DFT results

Crystal & Case & Functional & Remark & (+1/0) thermodynamic transition level above the valence band edge [eV] & (+1/0) thermodynamic transition level below the conduction band edge [eV] & (0/-1) thermodynamic transition level above the valence band edge [eV] & (0/-1) thermodynamic transition level below the conduction band edge [eV] \\
\hline
amorphous Ta28.57O71.43 & H at an interstitial site, arithmetic mean over sites & HSE06 & this method failed its lab check; a learned potential made the glass; the carrier often lies away from the defect & 4.55 & 0.33 & 3.76 & 1.12 \\